Simulation summary

Formula, Symmetry, Theory, Remark, Result
W2NbCrN4, P3m1, GGA-PBEsol, -, cell volume 154.4 Å³; number of atoms in the cell 16; volume per atom 9.653 Å³
RaHfSe₃, "Pnma, #62", r²SCAN, -, cell volume V (20 atoms) 598.0 Å³
YCu, Pm-3m, GGA-PBEsol, -, volume of the conventional unit cell (2 atoms) 40.16 Å³
D03 Fe3Ga, Fm-3m, RPBE, -, cell volume (16 atoms) 200.4 Å³
zinc-blende CdSe, F-43m, GGA-PBEsol, -, unit-cell volume 225.0 Å³; number of atoms in the cell 8
Ga₃Sb₂PAs₄, "R3m, #160", PBE+D3(BJ), -, unit cell volume (hexagonal axes) 793.3 Å³; number of formula units Z 3
CaSm₂Ga₂O₇, "Cc, #9", r²SCAN, -, unit cell volume 577.4 Å³; number of formula units Z 4; volume per atom 12.03 Å³
NbTa₅C₆, "P3̄m1, #164", GGA-PBEsol, -, conventional cell volume 131.4 Å³; number of atoms in the cell 12
SrZr₂SnS₆, "P2₁/m, #11", r²SCAN, -, volume of the unit cell 478.8 Å³; number of atoms in the cell 20; volume per atom 23.94 Å³
RbMnSb, "P4/nmm, #129", GGA-PBEsol, not the ground state, unit cell volume (Z = 2) 180.9 Å³
CdPb3S4, Pm-3m, r²SCAN, -, cell volume V (8 atoms) 201.2 Å³; volume per atom 25.15 Å³
Ba₂PbSnO₆, "Fm3̄m, #225", SevenNet-l3i5+D3(BJ) (machine-learned potential), -, cell volume (40 atoms) 614.0 Å³
Ti₃CuP₂, "P4̄m2, #115", r²SCAN, -, cell volume V 84.42 Å³; number of atoms in the cell 6
copper niobate, "Immm, #71", r²SCAN, -, unit cell volume 425.9 Å³; number of atoms in the cell 36
Pt₁₀NiPd, "Cm, #8", EAM (force field), -, volume of the conventional unit cell 355.0 Å³; number of atoms in the cell 24
PbPd₃S₄, "Pmmm, #47", GGA-PBE, -, cell volume V (Z = 1) 178.6 Å³; volume per atom 22.32 Å³